{"formula": "HfTi2Mn", "sg": "Immm", "xc": "r²SCAN", "net magnetization [Bohr magnetons per atom]": 0.00}
{"formula": "H2Si2C2O", "sg": "P-3m1", "xc": "r2SCAN+rVV10", "net magnetization [Bohr magnetons per atom]": 0.00}
{"formula": "K2PaNpS4", "sg": "P2/m", "xc": "r2SCAN+rVV10", "net magnetization [Bohr magnetons per atom]": 0.00}
{"formula": "Ni2AlO4", "sg": "Fd-3m", "xc": "r2SCAN+U", "net magnetization [Bohr magnetons per atom]": 0.43}
{"formula": "Pd9Cu2Ag", "sg": "P4/mmm", "xc": "r²SCAN", "net magnetization [Bohr magnetons per atom]": 0.06}
{"formula": "CaNiSi2O6", "sg": "C2/c", "xc": "r2SCAN+U", "net magnetization [Bohr magnetons per atom]": 0.00}
{"formula": "MnB2", "sg": "P6/mmm", "case": "[0001] axis strained uniaxially by -1.2%", "xc": "mTASK", "net magnetization [Bohr magnetons per atom]": 0.00, "measured": "unstrained MnB2 (AlB2 type, P6/mmm): saturation moment per atom 0.0833 μB (bulk magnetic measurements)"}
{"formula": "BaRhAsO6", "sg": "P312", "xc": "r2SCAN+rVV10", "net magnetization [Bohr magnetons per atom]": 0.22}
{"formula": "Cs2Hg3ZnF12", "sg": "R-3m", "xc": "r²SCAN", "net magnetization [Bohr magnetons per atom]": 0.00}
{"formula": "Sr5AuAs2O", "sg": "Cmc2_1", "xc": "r2SCAN+rVV10", "net magnetization [Bohr magnetons per atom]": 0.05}
{"formula": "AcCoSbO6", "sg": "C2", "xc": "r2SCAN+U", "net magnetization [Bohr magnetons per atom]": 0.00}
{"formula": "Ti4TaBi2", "sg": "I4/mcm", "xc": "r²SCAN", "net magnetization [Bohr magnetons per atom]": 0.08}
{"formula": "SrTi(AsO4)2", "sg": "C2/m", "xc": "HSE06", "net magnetization [Bohr magnetons per atom]": 0.00}
{"formula": "Tl4SiS4", "sg": "Cc", "xc": "r2SCAN+rVV10", "net magnetization [Bohr magnetons per atom]": 0.00}
{"formula": "RbOsTeO6", "sg": "P312", "xc": "r²SCAN", "net magnetization [Bohr magnetons per atom]": 0.00}
{"formula": "Ca2TaTe4", "sg": "Pbam", "xc": "r²SCAN", "net magnetization [Bohr magnetons per atom]": 0.00}
{"formula": "KB6", "sg": "Pm-3m", "xc": "r²SCAN", "net magnetization [Bohr magnetons per atom]": 0.00}
{"formula": "W3Ga2Si4", "sg": "I4/mmm", "xc": "r2SCAN+rVV10", "net magnetization [Bohr magnetons per atom]": 0.00}
{"formula": "K2BaMnV2O8", "sg": "P-3m1", "xc": "r2SCAN+U", "net magnetization [Bohr magnetons per atom]": 0.36}
{"formula": "MnRhPt6", "sg": "I4/mmm", "xc": "r²SCAN", "net magnetization [Bohr magnetons per atom]": 0.00}
{"formula": "K6FeS4", "sg": "P63mc", "xc": "r2SCAN+rVV10", "net magnetization [Bohr magnetons per atom]": 0.00}
{"formula": "LaFe3Al2", "sg": "Cmmm", "xc": "r²SCAN", "net magnetization [Bohr magnetons per atom]": 1.24}
{"formula": "AgPtF6", "sg": "P-1", "xc": "r²SCAN", "net magnetization [Bohr magnetons per atom]": 0.12}
{"formula": "La2CoRhO6", "sg": "C2/m", "xc": "r2SCAN+U", "net magnetization [Bohr magnetons per atom]": 0.40}
{"formula": "CuMgO2", "sg": "Cmme", "xc": "r²SCAN", "net magnetization [Bohr magnetons per atom]": 0.00}
{"formula": "CuAu-I-type PtMn", "xc": "r²SCAN", "net magnetization [Bohr magnetons per atom]": 0.00}
{"formula": "Ba7RhTa16O48", "sg": "P-31m", "xc": "r2SCANh", "remark": "the magnetic order is undecided", "net magnetization [Bohr magnetons per atom]": 0.04}
{"formula": "Ba2Sb2Te5", "sg": "P2_12_12", "xc": "r²SCAN", "net magnetization [Bohr magnetons per atom]": 0.00}
{"formula": "AgTe4", "sg": "R-3m", "xc": "rev-vdW-DF2", "net magnetization [Bohr magnetons per atom]": 0.00}
{"formula": "NaNbO3", "sg": "Pmc2_1", "xc": "r2SCAN+rVV10", "net magnetization [Bohr magnetons per atom]": 0.00}
{"formula": "Bi2HgIrO8", "sg": "Cmmm", "xc": "r²SCAN", "net magnetization [Bohr magnetons per atom]": 0.00}
{"formula": "HfIr3", "sg": "Pm-3m", "xc": "r²SCAN", "net magnetization [Bohr magnetons per atom]": 0.00}